We ran GGA-PBEsol on LaHfSbO$_{6}$ (space group P312) and found that its cell volume is 128.2 Å³ and its number of formula units Z is 1.
When Hf$_{2}$Mn$_{3}$Si (space group P6$_{3}$/mmc) is calculated with r²SCAN, the cell volume (12 atoms) is 180.6 Å³.
When Ga$_{2}$NP (space group P$\bar{4}$m2) is calculated with GGA-PBE, the cell volume (Z = 1) is 63.89 Å³ and the volume per atom is 15.97 Å³.
We ran LDA on IrBO$_{3}$ (space group R$\bar{3}$c) and found that its cell volume (hexagonal axes, Z = 6) is 265.7 Å³.
We ran CHGNet 0.3.0 (machine-learned potential) on Nb (space group Im-3m) and found that its cell volume (2 atoms) is 36.93 Å³.
We ran SevenNet-l3i5 (machine-learned potential) on RuNi$_{2}$Si$_{6}$ (space group I4/mmm) and found that its cell volume is 250.5 Å³ and its number of atoms in the cell is 18.
We ran SevenNet-l3i5 (machine-learned potential) on ordered LaTa$_{0.5}$Nb$_{0.5}$O$_{4}$ (space group C2) and found that its cell volume is 340.2 Å³ and its number of atoms in the cell is 24.
We ran PET-OMat-S (machine-learned potential) on HfIrSn (space group P-62m) and found that its cell volume is 173.5 Å³ and its number of atoms in the cell is 9.
We ran r2SCAN+rVV10 on CsC$_{6}$ (space group R$\bar{3}$m) and found that its cell volume (hexagonal axes) is 282.2 Å³ and its number of formula units Z is 3.
We ran r2SCAN+D3(BJ) on Pd2Se3S (space group P-3m1) and found that its cell volume is 230.5 Å³ and its number of formula units Z is 2.
When Cs$_{2}$PdS (space group P6$_{3}$/mmc) is calculated with r²SCAN, the cell volume (24 atoms) is 848.6 Å³.
When LiZnGaAs$_{2}$ (space group P$\bar{4}$m2) is calculated with r2SCAN+rVV10, the cell volume (5 atoms) is 96.20 Å³.
We ran PET-OMat-S (machine-learned potential) on RhCuAl2 (space group P4/mmm) and found that its cell volume is 53.78 Å³ and its number of atoms in the cell is 4.
We ran PET-OMAD-S (machine-learned potential) on Cd$_{3}$Zn$_{2}$Sn (space group P4/mmm) and found that its cell volume (6 atoms) is 118.4 Å³.
When SrZrN$_{2}$ (space group P4/nmm) is calculated with r²SCAN, the cell volume is 136.2 Å³ and the number of atoms in the cell is 8.
When NiMnAl$_{4}$O$_{9}$ (space group Cc) is calculated with r2SCAN+U, the cell volume is 529.2 Å³, the number of atoms in the cell is 60 and the volume per atom is 8.820 Å³.
When Rb$_{2}$AgSn$_{3}$S$_{8}$ (space group R3m) is calculated with r2SCAN+rVV10, the cell volume (hexagonal axes, Z = 3) is 1187 Å³ and the volume per atom is 28.27 Å³.
We ran GGA-PBEsol on TaNbRu$_{2}$ (space group P4/mmm) and found that its cell volume is 62.21 Å³ and its number of formula units Z is 1.
We ran r2SCAN+rVV10 on L12 PdCu$_{3}$ (space group Pm$\bar{3}$m) and found that its cell volume is 49.22 Å³, its number of formula units Z is 1 and its volume per atom is 12.31 Å³.
We ran PET-MAD-S 1.6 (machine-learned potential) on NaCl-type barium polonide and found that its cell volume is 365.6 Å³ and its number of atoms in the cell is 8.
We ran PET-OMAD-S (machine-learned potential) on Sn$_{2}$Si$_{4}$CGe$_{5}$ (space group P1) and found that its cell volume (12 atoms) is 253.4 Å³ and its volume per atom is 21.11 Å³.
When W$_{2}$Ti (space group I4/mmm) is calculated with GGA-PBEsol, the cell volume is 93.68 Å³ and the number of atoms in the cell is 6.
We ran r2SCAN+U on BiCoO(AsO4) (space group P-1) and found that its cell volume is 214.1 Å³, its number of atoms in the cell is 16 and its volume per atom is 13.38 Å³.
When Ba$_{3}$Ca$_{2}$Mg$_{3}$ (space group Immm) is calculated with r²SCAN, the cell volume is 681.3 Å³, the number of formula units Z is 2 and the volume per atom is 42.58 Å³.